Simulation summary

According to r²SCAN+rVV10, I6K2NaSc (R3) has a field gradient Vzz (Na) of 0.108 ×10²¹ V/m², a field gradient's asymmetry (Na) of 0.00, a quadrupole coupling size (Na) of 0.271 MHz, a highest NQR line (Na) of 0.135 MHz, a field gradient Vzz (Sc) of 0.13 ×10²¹ V/m² and a field gradient's asymmetry (Sc) of 0.00.